Calculated properties

Task: estimate the r2SCAN, of the electrons alone, at long wavelengths result for Y2Te5O13 [P-1].
Answer: optical anisotropy Δn 0.101 and refr. index 2.069

Q: What does r2SCAN, of the electrons alone give for YSeF [Pmmn]?
A: The optical anisotropy Δn is 0.645 and the refr. index is 2.054.

As measured, SnO2 (P42/mnm) has a refractive index of 2 (at 589 nm). As measured, SnO2 (cassiterite, P42/mnm) has a size of the birefringence of 0.1 (single crystal, at 589 nm).
Q: What does r2SCAN, of the electrons alone give for SnO2 [C2/m]?
A: The optical anisotropy Δn is 0.167 and the refr. index is 1.976.

Task: estimate the r2SCAN, of the electrons alone result for bismuth tellurobromide [P3m1].
Answer: optical anisotropy Δn 0.817 and refr. index 2.992

Task: estimate the HSE06, of the electrons alone, at long wavelengths result for LaPbO2Br [Cmcm].
Answer: optical anisotropy Δn 0.103 and refr. index 2.120

Q: What does HSE06, of the electrons alone, at long wavelengths give for CsInC2O6 [R-3]?
A: The optical anisotropy Δn is 0.159 and the refr. index is 1.591.

Task: estimate the r2SCAN, of the electrons alone, at long wavelengths result for hafnium trisulfide [P21/m].
Answer: optical anisotropy Δn 0.510 and refr. index 2.608

Q: What does r2SCAN, of the electrons alone, at long wavelengths give for Nb2BaO3N2 [C2/m]?
A: The optical anisotropy Δn is 0.512 and the refr. index is 2.712.

Measurements on TlGaSe2 (C2/c) find a refractive index of 2.9 (single crystal, at 633 nm, light polarisation listed as parallel, [001] acoustic wave).
Task: estimate the r2SCAN, of the electrons alone, at long wavelengths result for thallium gallium diselenide [I4/mcm].
Answer: optical anisotropy Δn 0.172 and refr. index 2.917

Task: estimate the r2SCAN, of the electrons alone, at long wavelengths result for CsAuSe2 [P4/mbm].
Answer: optical anisotropy Δn 1.171 and refr. index 2.582

Task: estimate the r2SCAN, of the electrons alone, at long wavelengths result for beryllium sulfate [I-4].
Answer: optical anisotropy Δn 0.010 and refr. index 1.544

Q: What does r2SCAN, of the electrons alone, at long wavelengths give for ScTeCl [C2/m]?
A: The optical anisotropy Δn is 0.693 and the refr. index is 2.615.

Q: What does r2SCAN, of the electrons alone give for niobium oxide dichloride [C2]?
A: The optical anisotropy Δn is 0.583 and the refr. index is 2.203.

Q: What does r2SCAN, of the electrons alone, at long wavelengths give for CuAuI2 [Cccm]?
A: The optical anisotropy Δn is 0.674 and the refr. index is 2.293.

Task: estimate the r2SCAN, of the electrons alone result for ScS2C2N2Cl [C2/m].
Answer: optical anisotropy Δn 0.614 and refr. index 1.915

Task: estimate the r2SCAN, of the electrons alone, at long wavelengths result for indium oxybromide [Pmmn].
Answer: optical anisotropy Δn 0.205 and refr. index 1.962